Calculated properties

formula & functional & remark & Young's modulus [GPa] & mean coordination & mean bond length [Å] & formation energy [eV/atom] & pressure [GPa] \\
\hline
amorphous SiCOH (atomic ratio Si:C:O:H = 28:57:10:5, 2.458 g/cc) & r2SCAN+rVV10 & a learned potential made the glass & 184.749 & 3.366 & 1.734 & -0.036 & -0.391 \\
amorphous Si56H34C10 at 2.097 g/cm³ & r2SCAN+rVV10 & a learned potential made the glass & 84.5 & 4.02 & 2.283 & 0.130 & 3.0 \\
amorphous C:H (69 at.% C and 31 at.% H, 2.512 g/cc) & r2SCAN+rVV10 & a learned potential made the glass & 385 & 3.59 & 1.498 & 0.313 & 20 \\